DFT results

[DFT-r2SCAN] Sc4PdIn3 in P4/mmm: antiferromagnetic ordering temperature = 165 K, mean-field transition temperature TMF = 285 K, θCW = 254 K, width of the magnon spectrum = 705 meV
[DFT-r2SCAN] TiNb2V in P4/mmm: C11 = 176 GPa, C12 = 110 GPa, C13 = 114 GPa, C33 = 187 GPa, C44 = 18.5 GPa, C66 = 7.5 GPa
[DFT-r2SCAN] monoclinic Sn₂PdIrLa in P2₁/m: C11 = 165 GPa, C12 = 80.3 GPa, C13 = 114 GPa, C22 = 156 GPa, C23 = 106 GPa, C33 = 142 GPa
[r²SCAN with HSE06 band edges] monoclinic BaAs₂O₆ in C2/c, point defect V_As, on the 4e position, fractional coordinates 0, 0.69, 0.25: ZPL (h⁺ capture at q = -1) = 2.60 eV, reorganisation energy λ for hole capture by a centre of charge -1 = 1.28 eV, mean phonon energy of the q → q + 1 hole-capture transition with q = -1 = 57 meV, classical NMP hole-capture barrier (initial charge state -1) = 0.34 eV, emission maximum assuming radiative hole capture by a center of charge -1 = 1.32 eV, emission linewidth at 300 K for hole capture by the -1 charge state = 0.71 eV